Compound; Functional; Result
Fm-3m KCl(100) on F-43m TbNiSb(100); r2SCAN+rVV10; "work of separation 0.715 J/m²; shortest distance across 2.70 Å; interface dipole -2.36 eV"
InGaN₂(100) (Pmc2₁) [wurtzite (11-20)] on top of K₂Te(110) (Fm3̄m); r2SCAN+rVV10; "work of separation 0.664 J/m²; shortest distance across 2.81 Å; interface dipole 0.872 eV"
TiW(100) (Fd3̄m) [bcc (100)] on top of Pt(100) (Fm3̄m); r2SCAN+rVV10; "work of separation 5.78 J/m²; shortest distance across 2.36 Å; contact potential -1.85 eV"
Rh(111) on δ-MoN-type MoN(101̄0); r2SCAN+rVV10; "work of separation 3.41 J/m²; work of adhesion (at most twice the metal's surface energy) 3.41 J/m²; contact angle 74 degrees; spacing 1.66 Å"